DFT results

Compound	Symmetry	Functional	Remark	Result
Cu₄LaY₃	P4/mmm	r2SCAN	-	PDOS(E_F) of lanthanum 5d orbitals per eV per atom of La 0.79; PDOS(E_F) of lanthanum 4f orbitals per eV per atom of La 0.12; PDOS(E_F) of yttrium 4d orbitals per eV per atom of Y 0.74; PDOS(E_F) of copper 3d orbitals per eV per atom of Cu 0.094
S₅SiY₇	Cmcm	r2SCAN	-	average Bader charge of Y 1.58 e; average Bader charge of Si -2.45 e; average Bader charge of S -1.71 e
Ni₄P₃Ti₂	Pm	r2SCAN+rVV10	the magnetic order is undecided	maximum local moment m_max 0.18 μ_B; magnetization 0.03 T; spin polarization ratio at the Fermi energy (absolute value) 7 %
LaYAl3	Cmcm	r2SCAN	-	reflectance dip wavelength 520 nm; reflectivity at the dip wavelength 45 %